r2SCAN+rVV10 predicts that a GdNbO<sub>4</sub>(110)/AlGaN<sub>2</sub>(010) [wurtzite (10-10)] stack has a work of separation of 1.47 J/m², a shortest distance across of 1.89 Å and an interface dipole of -1.88 eV.
Experimentally, Ag on C (graphite) has a work of adhesion of 0.255 J/m² (1253 K, liquid metal, wetting angle). r2SCAN+rVV10 predicts that the diamond-structured C(001)–Ag(111) interface (remark: this method failed its lab check) has a work of separation of 1.92 J/m², a work of adhesion (at most twice the metal's surface energy) of 1.92 J/m² and a contact angle of 57 degrees.